DFT results

Formula	Symmetry	System	Method	Remark	Result
rhombohedral beryllium mercury zinc sulfide Be2HgZnS4	No. 160	-	PET-MAD-S 1.6+D3(BJ) (machine-learned potential)	-	lowest zone-center optical phonon frequency (negative if imaginary) 29.19 cm-1
rhombohedral Ir2PdSn4 intermetallic	No. 166	(10-11) surface plane, 10.8 Å thick layer	MS-PBEl	-	work function 4.24 eV
trigonal PmSnSbO6	No. 163	-	HSE06	4f levels left out	calculated direct band gap 5.08 eV; calculated band-gap energy (incl. SOC) 5.00 eV; calculated minimum direct band gap with spin-orbit coupling 5.07 eV
BiNpBr6	C2/m	-	r2SCAN+rVV10	-	E_hull 77 meV per atom; E_coh 3.35 eV/atom; density 5.47 g/cm^3; formation energy E_f calculated with spin–orbit coupling (SOC) -1.227 eV/atom
hexagonal strontium vanadium oxide Sr5V3O13	No. 176	-	r²SCAN	-	elastic stiffness C11 112 GPa; elastic stiffness C12 45.6 GPa; elastic stiffness C13 52.1 GPa; elastic stiffness C33 151 GPa; elastic stiffness C44 27.1 GPa
monoclinic YSbSe3	No. 11	-	r²SCAN	-	net spin moment 0.00 μB/atom
tetragonal YPtAu2 intermetallic	No. 123	-	GGA-PBEsol	-	lowest zone-center optical phonon frequency (negative if imaginary) 78.62 cm-1
orthorhombic palladium silicide Pd9Si2	No. 62	-	r²SCAN	-	upper limit of the phonon spectrum 395 cm-1; average phonon frequency 162 cm-1; ΘD from the first moment of the phonon DOS 311 K; largest gap in the vibrational density of states (VDOS) 33 cm-1; vibrational zero-point energy 30.2 meV per atom; cv at 298 K 0.255 J/g·K
triclinic C14H8AuP6O2	No. 2	pressurized to 3 GPa	r2SCAN+D3(BJ)	-	density of states N(E) averaged over approximately EF ± 0.4 eV 0.084 states/eV per atom
lacunar spinel AlV4S8	No. 216	-	r²SCAN	-	electronic density of states at the Fermi level N(EF) 0.22 per eV per atom
tetragonal lanthanum cobalt nickel silicide LaCoNiSi2	No. 119	-	r²SCAN	-	logarithmic volume derivative of the magnetic moment 0.72; bulk modulus 120 GPa
trigonal copper tantalum sulfide CuTa2S4	No. 156	-	r2SCAN+rVV10	-	intraband plasma frequency 2.55 eV; root-mean-square Fermi velocity 3.73 ×10⁵ m/s; ρλ 29.0 ×10⁻¹⁶ Ω m²; minimum unscreened plasma frequency 0.45 eV; maximum plasma energy ħω_p 3.11 eV; resistivity × MFP along the best axis 19.6 ×10⁻¹⁶ Ω m²